Calculations on cubic LiScNiGe (F-43m) with GGA-PBEsol yield an elastic constant C44 of 94.14 GPa, a Poisson's ratio (Hill average) of 0.225, a longitudinal speed of sound in a polycrystal of 6.094 km/s, a transverse speed of sound in a polycrystal of 3.631 km/s and an elastic Debye temperature of 504.2 K.